DFT results

Crystal; Space group; Case; Functional; Result
digallium trisulfide (Ga2S3); Imm2; Mg_Ga center; r2SCAN with HSE06 band edges; "no-phonon line energy for electron trapping by the defect in charge state 0 1.75 eV; relaxation energy for electron capture in charge state 0 0.54 eV; average phonon energy for electron capture in charge state 0 31 meV; lower bound on the Huang–Rhys factor S for electron capture in charge state 0 17.4; classical ΔEb for nonradiative electron capture at charge 0 0.68 eV; peak emission energy Eem for electron capture at charge 0 (if radiative) 1.21 eV"
PaHBr2; P6_3/mmc; -; r2SCAN+rVV10; "Pa-6d N(EF) per eV per Pa atom 0.060; Pa-5f N(EF) per eV per Pa atom 0.12; H-1s N(EF) per eV per H atom 0.00; Br-4p N(EF) per eV per Br atom 0.002"
Rh3PtZn4; P4/mmm; -; DFT (r2SCAN); "real part ε1 of the complex permittivity for 633 nm light -2.3; imaginary part of the dielectric constant at a wavelength of 633 nm 16"
HfGeVO6; P4_2nm; -; r2SCAN+U; abs(m_spin) on V (SOC) 0.81 Bohr magnetons